Formula & Space group & lab value & Method & Result \\
\hline
hexagonal Sc$_{5}$Pt$_{9}$Si$_{7}$ & P$\bar{6}$, No. 174 & - & r2SCAN & energy above hull 0.0 meV/atom; cohesive energy 6.14 eV/atom; states at Fermi level 0.16 per eV per atom; unenhanced Sommerfeld coefficient 8.0 mJ/(mol K²); density 10.8 g/cm³; formation energy with spin-orbit coupling -1.169 eV/atom \\
orthorhombic Hf$_{6}$C$_{4}$P & Cmcm, No. 63 & - & r2SCAN & energy above hull 0.0 meV/atom; cohesive energy 7.67 eV/atom; states at Fermi level 0.17 per eV per atom; unenhanced Sommerfeld coefficient 4.3 mJ/(mol K²); density 12.24 g/cm³; formation energy with spin-orbit coupling -1.122 eV/atom \\
Y6GeSe2S3 & C2/m & - & r2SCAN & energy above hull 8 meV/atom; cohesive energy 5.58 eV/atom; states at Fermi level 0.36 per eV per atom; unenhanced Sommerfeld coefficient 10.1 mJ/(mol K²); density 5.22 g/cm³ \\
BiNi9TeS8 & P4/mmm & BiNi9TeS8 (tellurohauchecornite, P4/mmm): density = 6.5 g/cm³ (calculated from X-ray cell) & r2SCAN & energy above hull 42 meV/atom; cohesive energy 4.09 eV/atom; states at Fermi level 0.48 per eV per atom; unenhanced Sommerfeld coefficient 21.7 mJ/(mol K²); density 6.50 g/cm³; formation energy with spin-orbit coupling -0.394 eV/atom \\
Ca3Rh2P3 & Cmcm & - & r2SCAN & energy above hull 95 meV/atom; cohesive energy 4.52 eV/atom; states at Fermi level 0.35 per eV per atom; unenhanced Sommerfeld coefficient 6.56 mJ/(mol K²); density 4.54 g/cm³ \\
tetragonal BaRhIrSb$_{2}$ & I$\bar{4}$m2, No. 119 & - & r2SCAN+rVV10 & energy above hull 58 meV/atom; cohesive energy 4.91 eV/atom; states at Fermi level 0.52 per eV per atom; unenhanced Sommerfeld coefficient 6.10 mJ/(mol K²); density 9.16 g/cm³; formation energy with spin-orbit coupling -0.652 eV/atom \\
BaPdSb & I41md & - & r2SCAN+rVV10 & energy above hull 0.0 meV/atom; cohesive energy 4.17 eV/atom; states at Fermi level 0.53 per eV per atom; unenhanced Sommerfeld coefficient 3.72 mJ/(mol K²); density 6.94 g/cm³; formation energy with spin-orbit coupling -1.016 eV/atom \\
orthorhombic Ba$_{3}$Mg$_{3}$Sn$_{8}$ & Immm, No. 71 & - & r2SCAN & energy above hull 115 meV/atom; cohesive energy 3.09 eV/atom; states at Fermi level 0.36 per eV per atom; unenhanced Sommerfeld coefficient 11.9 mJ/(mol K²); density 5.29 g/cm³; formation energy with spin-orbit coupling -0.421 eV/atom \\
orthorhombic Ta$_{2}$PdS$_{5}$ & Cmcm, No. 63 & - & r2SCAN+rVV10 & energy above hull 60 meV/atom; cohesive energy 5.54 eV/atom; states at Fermi level 0.05 per eV per atom; unenhanced Sommerfeld coefficient 0.88 mJ/(mol K²); density 6.32 g/cm³; formation energy with spin-orbit coupling -0.970 eV/atom \\
BaAl2Si2 & I4/mmm & - & r2SCAN & energy above hull 130 meV/atom; cohesive energy 3.95 eV/atom; states at Fermi level 0.29 per eV per atom; unenhanced Sommerfeld coefficient 3.45 mJ/(mol K²); density 3.68 g/cm³ \\
tetragonal YPdGa$_{3}$ & I$\bar{4}$m2, No. 119 & - & r2SCAN & energy above hull 23 meV/atom; cohesive energy 4.07 eV/atom; states at Fermi level 0.36 per eV per atom; unenhanced Sommerfeld coefficient 4.20 mJ/(mol K²); density 7.39 g/cm³ \\
orthorhombic SrCuZrS$_{3}$ & Cmcm, No. 63 & - & r2SCAN & energy above hull 105 meV/atom; cohesive energy 5.01 eV/atom; states at Fermi level 0.34 per eV per atom; unenhanced Sommerfeld coefficient 4.80 mJ/(mol K²); density 4.64 g/cm³ \\
orthorhombic LaCu$_{3}$ & Pmmn, No. 59 & - & r2SCAN & energy above hull 42 meV/atom; cohesive energy 4.03 eV/atom; states at Fermi level 0.60 per eV per atom; unenhanced Sommerfeld coefficient 5.64 mJ/(mol K²); density 7.43 g/cm³ \\
monoclinic La$_{4}$SBr$_{5}$ & C2/m, No. 12 & - & r2SCAN+rVV10 & energy above hull 11 meV/atom; cohesive energy 4.81 eV/atom; states at Fermi level 0.25 per eV per atom; unenhanced Sommerfeld coefficient 5.8 mJ/(mol K²); density 5.22 g/cm³ \\
Pd4In3 & R-3 & - & r2SCAN & energy above hull 21 meV/atom; cohesive energy 3.94 eV/atom; states at Fermi level 0.37 per eV per atom; unenhanced Sommerfeld coefficient 6.02 mJ/(mol K²); density 10.66 g/cm³ \\
orthorhombic Zr$_{2}$Pt$_{4}$Al$_{3}$ & Cmce, No. 64 & - & r2SCAN & energy above hull 57 meV/atom; cohesive energy 6.12 eV/atom; states at Fermi level 0.50 per eV per atom; unenhanced Sommerfeld coefficient 10.53 mJ/(mol K²); density 11.6 g/cm³; formation energy with spin-orbit coupling -1.117 eV/atom \\